First-principles data

Crystal	Space group	Case	Functional	E_vac − E_F [eV]
Ti4GeN2	Cmcm	(130)-oriented surface	PBEsol	3.85